Computed values

* TaSi2 on ZnSe(001): DFT (r2SCAN) specific interfacial energy 1.49 J m⁻²